RbLiI2O6 (Pm, monoclinic)
functional: DFT-r2SCAN
conventional cell volume: 195.8 Å³
number of formula units Z: 1
volume per atom: 19.58 Å³